Computed values

ZrTi₃N₄ (Cmmm, #65) / revPBE / volume of the unit cell (32 atoms): 336.1 Å³
CsThAgPo₃ (Cmcm, #63) / r2SCAN+rVV10 / unit cell volume (Z = 4): 930.7 Å³
CsInS₂ (R3̄m, #166) / PBEsol / unit-cell volume (hexagonal axes): 315.5 Å³ / number of formula units Z: 3
Ti₄NiPt₃Ge₄ (P4̄3m, #215) / SevenNet-0 (machine-learned potential) / volume of the conventional unit cell: 207.3 Å³ / number of formula units Z: 1
ZrMoS₄ (P6̄m2, #187) / PBE+D3(BJ) / unit cell volume: 115.8 Å³ / number of formula units Z: 1 / volume per atom: 19.31 Å³
Si (Ia-3) / GFN1-xTB (tight binding) / volume of the conventional unit cell: 323.0 Å³ / number of atoms in the cell: 16
GaP / r2SCAN / unit-cell volume: 162.3 Å³ / number of atoms in the cell: 8 / volume per atom: 20.29 Å³
W₃TaS₆Se₂ (Imm2, #44) / PBE+D3(BJ) / unit-cell volume (24 atoms): 439.2 Å³
Al₅GaN₄AsP (P3, #143) / r2SCAN / unit-cell volume (Z = 1): 164.4 Å³
InGaAl₂N₄ (P4̄2m, #111) / PBEsol / unit cell volume: 94.61 Å³ / number of atoms in the cell: 8
Mg₂CdBN₃ (P6₃/mmc, #194) / r2SCAN / cell volume V: 192.1 Å³ / number of atoms in the cell: 14
La₂Pd₂S₅ (Cmcm, #63) / r2SCAN+rVV10 / unit cell volume (72 atoms): 1599 Å³ / volume per atom: 22.21 Å³
Ca₂Cu(PO₄)₂ (P1̄, #2) / r2SCAN+U+rVV10 / unit cell volume (Z = 1): 165.2 Å³
Hf₂Si₃C₅ (P3m1, #156) / PET-OMat-S (machine-learned potential) / unit-cell volume: 127.0 Å³ / number of atoms in the cell: 10
HgIn₂Te₄ (R3, #146) / r2SCAN / volume of the conventional unit cell (hexagonal axes): 2448 Å³ / number of atoms in the cell: 63
Na₂LaHoTe₄ (P2/m, #10) / r2SCAN+rVV10 / unit cell volume (8 atoms): 259.4 Å³